First-principles data

## Na5RuO5 in C2/m
DFT-r2SCAN results
calculated electronic band gap: 0.40 eV

## Li2BaGeSe2S2 in C2
DFT-HSE06 results
calculated electronic band gap: 2.66 eV

## C12H18Au2CuN6 in P2_1
DFT-HSE06 results
calculated electronic band gap: 3.25 eV

## Fe5Si4W in P4/mmm
HSEsol results
calculated electronic band gap: 0.00 eV

## Ge2Ru in C2/m, [100] axis strained uniaxially by -0.5%
DFT-HSE06 results
remark: doubtful
calculated electronic band gap: 0.24 eV

## BrPuSe in Pmmn
r²SCAN+rVV10 results
calculated electronic band gap: 0.73 eV

## DyK3O6Tb2 in C2/m
DFT-HSE06 results
remark: 4f levels left out
calculated electronic band gap: 5.49 eV

## SrPd2S4 in P21/m
DFT-HSE06 results
calculated electronic band gap: 1.72 eV